TiRhBiO6 (P312, No. 149) was studied in r²SCAN, where its states at Fermi level with spin-orbit coupling equals 0.30 per eV per atom.
Within r²SCAN, BeGeN2 (I-42d, No. 122) (evaluated at temperature T = 300 K) is found to have a cubic forces at classical thermal displacements percent of harmonic of 12, a four phonon percent of heat carrying phonons scattering of 1 and a tunnelling percent of conductivity of 0.00.
A random solid solution of GaxIn1−xTaO4 (x = 0.25) (P2/c, No. 13) was studied in HSE06, where its gaps to the conduction edge at other points (near k = (0.29, 0.49, 0.35)) equals 5.52 eV, its gaps to the conduction edge at other points (zone-boundary point k = (0, 0.5, 0)) equals 5.61 eV and its gaps to the conduction edge at other points (Γ) equals 5.76 eV.
Within r2SCAN+rVV10, AlBi2O5 (P1, No. 1) is found to have a volume of 13 Å³/atom.
Within HSE06, the Ge 3d5/2 photoelectron line of monoclinic copper germanium sulfide is found to have a binding energy from the valence band top of 30.30 eV.
Within PET-OMat-S (machine-learned potential), Ni2LuSi2 (I4/mmm, No. 139) (uniaxially strained by +2% along [100], zero transverse strain) (remark: without LO-TO splitting) is found to have a highest zone-center phonon frequency of 424 cm-1.
Within r2SCAN+rVV10 with HSE06 band edges, I vacancy in Rb3Tl2I5 (C2/m) (site 2c at 0 0 0.5) is found to have a transition level above valence band (+1/0) of 2.72 eV, a transition level below conduction band (+1/0) of 1.08 eV, a transition level above valence band (0/-1) of 3.19 eV and a transition level below conduction band (0/-1) of 0.61 eV.
Au on the Ni site in Ni2CaBaSi2 (P4mm, No. 99) (substituted fraction x = 1/8) was studied in HSE03+SOC, where its density of states within about 0.4 eV of the Fermi level equals 0.546 states/eV per atom.
Ga2Cu2S5 (P-3m1, No. 164) (lattice parameters set to Mn2Ga2S5 values) was studied in r2SCAN+SOC, where its calculated band gap equals 0.0 eV.
Within HSE06, PtGeTe (Pca2_1, No. 29) is found to have a calculated band gap of 0.3 eV.
CoMn3HfSc (Cm, No. 8) (double counting: fixed, bands: pbesol, kelvin: 600) was studied in PBEsol+DMFT at 600 K with a fixed double counting, paramagnetic, where its paramagnet's gap by DMFT equals 0.0 eV, its mass enhancement by DMFT equals 2.74, its electronic heat capacity coefficient γ by DMFT, per formula unit equals 92.1 mJ/(mol K²), its lasting local moment by DMFT equals 1.67 μB and its instantaneous local moment by DMFT equals 2.59 μB.
GdSbBr6 (C2) was studied in r2SCAN+rVV10, where its mean Bader charge (Gd) equals 1.99 e, its mean Bader charge (Sb) equals 1.43 e and its mean Bader charge (Br) equals -0.57 e.
Within HSE06, Hg3Cd2S5 (R3m, No. 160) (uniaxially strained by +2.4% along [1-100]) is found to have a calculated smallest direct gap of 0.877 eV, an energy relative to the unstrained cell of 2.632 meV/atom and a uniaxial stress, positive in tension of 1.313 GPa.
Within HSE06+SOC, the Al0.5625Ga0.4375P0.6875Sb0.3125–Si1−xGex (x = 0.90625) heterointerface, (110) orientation, at the in-plane lattice constant of Ge is found to have a hole barrier from the first layer into the second of -0.632 eV, a calculated first layer's gap of 1.484 eV and a calculated second layer's gap of 0.749 eV.
Within rVV10, C8H10N2 (P2_1/c, No. 14) (remark: without LO-TO splitting) is found to have a highest zone-center phonon frequency of 3016 cm-1.
An O vacancy in BaMg(CO3)2 (barium magnesium carbonate) (R-3, No. 148) was studied in DD-RSH-CAM, where its transition level above valence band (-1/-2) equals 8.46 eV and its transition level below conduction band (-1/-2) equals 0.57 eV.
The Sc-vacancy pair (Sc(Ce)–V(O)) in cubic cerium(IV) oxide was studied in HSE06 (remark: a lower state of Sc_Ce–v_O(0) may be missing), where its net spin moment (charge 0) equals 1 μB.
an AgAlS2(101)/ZnSiAs2(101) stack was studied in r2SCAN+rVV10, where its work of separation equals 1.05 J/m² and its shortest distance across equals 2.29 Å.
ScZn2Ge2 (Cmcm) was studied in r²SCAN, where its shear modulus equals 59.3 GPa, its Young's modulus equals 146 GPa, its Poisson ratio equals 0.23, its density equals 6.45 g/cm³, its hydrostatic bulk modulus equals 88.5 GPa and its universal anisotropy index equals 0.22.
ZnPtSr2 (Amm2, No. 38) was studied in r²SCAN, where its elastic constant (C11) equals 69.7 GPa, its elastic constant (C12) equals 26.3 GPa, its elastic constant (C13) equals 26.0 GPa, its elastic constant (C22) equals 59.8 GPa, its elastic constant (C23) equals 28.1 GPa and its elastic constant (C33) equals 51.7 GPa.
Within r2SCAN+U, Fe3Na5F14 (P2_1/c, No. 14) is found to have a bulk over shear modulus of 1.67, a longitudinal sound speed of 4.86 km/s, a transverse sound speed of 2.81 km/s, a mean sound speed of 3.11 km/s, a Debye temperature of 398 K and a minimum lattice thermal conductivity of 1.1 W/(m K).
UPb2RbBr8 (P2/m, No. 10) was studied in r2SCAN+U, where its electron mass (along b) equals 0.37 m_e, its electron mass (at 11° from c) equals 1.4 m_e and its electron mass (at 11° from the normal to the bc plane) equals 3.3 m_e.
Within PBEsol, AlV5 (Cmmm, No. 65) (at 10 GPa) (remark: without LO-TO splitting) is found to have a highest zone-center phonon frequency of 421 cm-1.
MnTh6Cl15 (Im-3m) was studied in r2SCAN+rVV10, where its states at Fermi level with spin-orbit coupling equals 0.29 per eV per atom.